Computed values

Au₇In₂Ge₂ (C2/m) by r2SCAN meta-GGA -> volume 19.7 Å³ per atom
ZnSiAsP (P4̄), 2:2 superlattice by HSE06 hybrid DFT -> volume 20.3 Å³ per atom